Simulation summary

According to r2SCAN, NaHfZr2O6 in Cm has a mean distance from Zr to its 6 nearest neighbours of 2.159 Å and a mean distance from Hf to its 6 nearest neighbours of 2.090 Å.